Calculated properties

r2SCAN+rVV10 shifted to the HSE06 gap gives Rb8Sb2Se (Immm) an a-axis refractive index at 589 nm of 2.79, a refractive index at 589 nm for light polarized along b of 2.64 and a RI at 589 nm (along c) of 2.91. r2SCAN shifted to the HSE06 gap predicts that tetragonal NH₄CsBr₂ (I4₁/amd, #141) has a refractive index perpendicular to the c axis at 589 nm of 1.63 and a RI at 589 nm (along c) of 1.62. r2SCAN+rVV10 shifted to the HSE06 gap gives Na2LiPaSe4 (P2/m) a refractive index n for 589 nm light polarised at 45° to the c axis of 2.45, a refractive index at 589 nm for light polarized along b of 2.75 and an index of refraction at 27° to the a-axis for a wavelength of 589 nm of 2.82. r2SCAN+rVV10 shifted to the HSE06 gap predicts that triclinic C₁₂H₁₂FN₅O₃ (P-1, #2) has a real part of the refractive index at 589 nm with the electric field 37° off the b axis of 1.49, an index of refraction at 24° to the a-axis for a wavelength of 589 nm of 1.93 and a real part of the refractive index at 589 nm with the electric field 55° off the b axis of 2.03. r2SCAN shifted to the HSE06 gap predicts that rhombohedral strontium rhodium oxide Sr₆Rh₅O₁₅ (R32, #155) has a refractive index perpendicular to the c axis at 589 nm of 2.15 and a RI at 589 nm (along c) of 3.21. r2SCAN shifted to the HSE06 gap gives Li3SmHo2S6 (C2/m) a n(589 nm, E ⊥ ab) of 2.37, an a-axis refractive index at 589 nm of 2.49 and a refractive index at 589 nm for light polarized along b of 2.49. r2SCAN+rVV10 shifted to the HSE06 gap predicts that triclinic KSbH₂Br₈ (P-1, #2) has a real part of the refractive index at 589 nm with the electric field 29° off the b axis of 2.15, an index of refraction at 22° to the a-axis for a wavelength of 589 nm of 2.33 and a refractive index at 589 nm approximately along c* of 2.38. r2SCAN+rVV10 shifted to the HSE06 gap gives rhombohedral scandium indium selenide ScInSe₂ (R-3m, #166) a refractive index perpendicular to the c axis at 589 nm of 3.59 and a RI at 589 nm (along c) of 4.17. r2SCAN shifted to the HSE06 gap predicts that CaErO(BO3) (Pnma) has an a-axis refractive index at 589 nm of 1.76, a refractive index at 589 nm for light polarized along b of 1.74 and a RI at 589 nm (along c) of 1.78. In experiments on Ag3AsS3 (proustite, R3c), the refractive index is 3.088 (at 589 nm, in the basal plane). r2SCAN shifted to the HSE06 gap predicts that xanthoconite (Ag₃AsS₃) has a n(589 nm, E ⊥ ab) of 2.75, an a-axis refractive index at 589 nm of 2.94 and a refractive index at 589 nm for light polarized along b of 2.98. r2SCAN+U shifted to the HSE06 gap predicts that monoclinic BaSrInWO₆ (C2/c, #15) has an index of refraction at 16° to the a-axis for a wavelength of 589 nm of 2.16, a refractive index n for 589 nm light polarised at 16° to the c axis of 2.18 and a refractive index at 589 nm for light polarized along b of 2.23. r2SCAN+rVV10 shifted to the HSE06 gap predicts that orthorhombic potassium gallium iodide K₂GaI₃ (Immm, #71) has an a-axis refractive index at 589 nm of 2.08, a refractive index at 589 nm for light polarized along b of 2.16 and a RI at 589 nm (along c) of 2.05. r2SCAN+rVV10 shifted to the HSE06 gap predicts that triclinic C₁₀H₁₃NO₄ (P-1, #2) has a real part of the refractive index at 589 nm with the electric field 46° off the b axis of 1.54, a refractive index n for 589 nm light polarised at 35° to the c axis of 1.66 and an index of refraction at 40° to the a-axis for a wavelength of 589 nm of 1.88. r2SCAN+U shifted to the HSE06 gap predicts that triclinic BaLaMnNbO₆ (P1, #1) has a refractive index at 589 nm approximately along c* of 2.21, a real part of the refractive index at 589 nm with the electric field 23° off the b axis of 2.22 and an index of refraction at 8° to the a-axis for a wavelength of 589 nm of 2.23. r2SCAN shifted to the HSE06 gap gives monoclinic Bi₂(SeO₃)₃ (P2₁/c, #14) a refractive index at 589 nm approximately along c* of 2.08, an index of refraction at 5° to the a-axis for a wavelength of 589 nm of 2.10 and a refractive index at 589 nm for light polarized along b of 2.11. r2SCAN+rVV10 shifted to the HSE06 gap predicts that monoclinic C₁₁H₁₃ClN₂O₂ (P2₁, #4) has a refractive index n for 589 nm light polarised at 5° to the c axis of 1.67, a refractive index at 589 nm for light polarized along b of 1.78 and a refractive index at 589 nm nearly normal to the bc plane of 1.93. r2SCAN+rVV10 shifted to the HSE06 gap predicts that monoclinic C₁₀H₁₅N₃O₅ (P2₁, #4) has an index of refraction at 39° to the a-axis for a wavelength of 589 nm of 1.56, a refractive index at 589 nm for light polarized along b of 1.70 and a refractive index n for 589 nm light polarised at 42° to the c axis of 1.83. r2SCAN+rVV10 shifted to the HSE06 gap gives CsAuSe (Cmcm) an a-axis refractive index at 589 nm of 2.05, a refractive index at 589 nm for light polarized along b of 2.39 and a RI at 589 nm (along c) of 2.51. r2SCAN+rVV10 shifted to the HSE06 gap predicts that monoclinic Cs₂VSe₂S (C2/m, #12) has a refractive index at 589 nm for light polarized along b of 2.03, an index of refraction at 11° to the a-axis for a wavelength of 589 nm of 2.35 and a refractive index n for 589 nm light polarised at 47° to the c axis of 2.51. r2SCAN+rVV10 shifted to the HSE06 gap gives Sr4P2O (Cmce) an a-axis refractive index at 589 nm of 3.02, a refractive index at 589 nm for light polarized along b of 2.69 and a RI at 589 nm (along c) of 3.07. r2SCAN shifted to the HSE06 gap gives monoclinic lead tungsten oxide Pb₂WO₅ (C2/m, #12) an index of refraction at 35° to the a-axis for a wavelength of 589 nm of 2.10, a refractive index at 589 nm for light polarized along b of 2.14 and a refractive index n for 589 nm light polarised at 11° to the c axis of 2.19. r2SCAN+rVV10 shifted to the HSE06 gap predicts that monoclinic CaGeS₂ (P2₁/m, #11) has an index of refraction at 30° to the a-axis for a wavelength of 589 nm of 2.99, a refractive index n for 589 nm light polarised at 30° to the c axis of 3.14 and a refractive index at 589 nm for light polarized along b of 3.75. r2SCAN+rVV10 shifted to the HSE06 gap predicts that monoclinic cesium silver gold selenide CsAgAu₂Se₂ (C2/m, #12) has a refractive index n for 589 nm light polarised at 29° to the c axis of 2.55, an index of refraction at 32° to the a-axis for a wavelength of 589 nm of 2.70 and a refractive index at 589 nm for light polarized along b of 2.82. r2SCAN shifted to the HSE06 gap with spin–orbit coupling predicts that orthorhombic LiH₂SI (Pmma, #51) has an a-axis refractive index at 589 nm of 1.83, a refractive index at 589 nm for light polarized along b of 1.96 and a RI at 589 nm (along c) of 2.05.